DFT results

Within r2SCAN with HSE06 band edges, Li_i in Bi2(SeO3)3 [P2_1/c, #14] (remark: further charges may be stable) is found to have an unpaired electron number in the q = +1 state of 0.00 and an unpaired electron number in the q = 0 state of 1.